PBE+U predicts that triclinic LiNi2MnO4 (space group No. 1) has a total magnetization of 4.0 μB per formula unit.
PBE+U gives orthorhombic KSrFeO3 (space group No. 64) a net moment per formula unit of 0.00 μB.
r2SCAN meta-GGA gives rhombohedral Sc2MgCo9 (space group No. 166) a total magnetic moment per formula unit of 13.49 μB.
r2SCAN meta-GGA gives orthorhombic BaCr3O4 (space group No. 65) (remark: not the ground state) a total magnetic moment of 11.89 μB per formula unit.
DFT-LDA gives cubic Hf3CrN4 (space group No. 221) (remark: another spin order may be lower) a net magnetisation per formula unit of 2.94 μ_B.
r²SCAN+rVV10 gives orthorhombic NaTbCdTe3 (space group No. 63) (remark: 4f moments left out) a net moment per formula unit of 0.00 μB.
rVV10 predicts that VWSe2Te2 (space group P3m1) (remark: another spin order may be lower) has a magnetic moment of 0.90 μB/formula unit.
DFT (PBEsol) gives tetragonal CoRh (space group No. 129) a net magnetic moment of 0.00 μB per formula unit.
r²SCAN+U gives orthorhombic Ce2NCl2F (space group No. 72) a net moment per formula unit of 0.00 μB.
r2SCAN meta-GGA gives hexagonal La2Ru12Si7 (space group No. 174) a magnetic moment of 0.00 μB per formula unit.
DFT (PBEsol) gives orthorhombic RuFeNi4 (space group No. 47) (remark: another spin order may be lower) a magnetic moment per formula unit of 4.20 μB.
r²SCAN+rVV10 gives cubic Lu3Cu3Sb4 (space group No. 220) a total spin moment per formula unit of 0.00 μB.
r2SCAN meta-GGA gives tetragonal Zn2SeS (space group No. 115) a magnetic moment per formula unit of 0.00 μB.
r2SCAN meta-GGA gives V3MoC4 (space group P63/mmc) (remark: the magnetic order is undecided) a total magnetic moment of 0.41 μB/formula unit.
r²SCAN+rVV10 predicts that cubic HgGa6GeAs8 (space group No. 216) has a magnetic moment of 0.00 μB/formula unit.
r2SCAN meta-GGA gives HfTa2CrC3 (space group R3m) (remark: another spin order may be lower) a net moment of 1.95 μB/formula unit.